First-principles data

| formula | symmetry | method | result |
|---|---|---|---|
| SbAs$_3$ | R$\bar{3}$m, #166 | r2SCAN+rVV10 | unit cell volume (hexagonal axes, Z = 6) 589.2 Å³ |
| lithium hexafluorotitanate | I4/mmm, #139 | r2SCAN+rVV10 | unit cell volume 238.9 Å³; number of formula units Z 2; volume per atom 13.27 Å³ |
| ordered K$_{0.5}$Na$_{0.5}$Sn$_{0.5}$Si$_{1.5}$As$_3$ | C2/c, #15 | r2SCAN | unit cell volume (96 atoms) 2501 Å³ |
| In$_6$AlAs$_5$Sb$_2$ | R3m, #160 | PET-OMAD-S (machine-learned potential) | volume of the unit cell (hexagonal axes) 1226 Å³; number of atoms in the cell 42; volume per atom 29.20 Å³ |
| Hf$_3$Cr$_2$C$_2$N$_3$ | R3m, #160 | PBEsol | cell volume V (hexagonal axes, 30 atoms) 313.5 Å³ |
| RhCo | P$\bar{6}$m2, #187 | PBE | volume of the conventional unit cell (2 atoms) 25.78 Å³ |
| K$_5$H$_4$F | R$\bar{3}$m, #166 | r2SCAN+D3(BJ) | cell volume (hexagonal axes) 631.4 Å³; number of formula units Z 3 |
| TiPdZn2 | Imm2 | PBEsol | unit cell volume (Z = 2) 113.9 Å³ |
| Cs$_3$NiO$_2$ | P4$_2$/mnm, #136 | r2SCAN | volume of the unit cell (Z = 2) 334.4 Å³; volume per atom 27.86 Å³ |
| Gd$_2$Tl | P6$_3$/mmc, #194 | PBEsol | volume of the conventional unit cell 166.2 Å³; number of atoms in the cell 6 |
| ZrFe2Cu | P-4m2 | r2SCAN | conventional cell volume (60 atoms) 849.0 Å³; volume per atom 14.15 Å³ |
| CoPtB$_2$ | C2/m, #12 | PET-OMat-S (machine-learned potential) | unit cell volume 151.0 Å³; number of atoms in the cell 16 |